First-principles data

hexagonal Mn3Ge (P6_3/mmc) by r2SCAN → calculated density 7.21 g/cc
cubic AlTa4Te8 (F-43m) by r2SCAN → calculated density 8.36 g/cc, decomposition energy (negative if stable) 23 meV/atom, cohesion energy 4.55 eV atom⁻¹, electronic DOS g(E_F) 0.59 per eV per atom
Sc2TiO5 (Cmcm) by r2SCAN → calculated density 3.62 g/cc, cohesion energy 7.02 eV atom⁻¹
rhombohedral Bi2AsS (R-3m) by r2SCAN+rVV10 (remark: elastically unstable) → calculated density 8.45 g/cc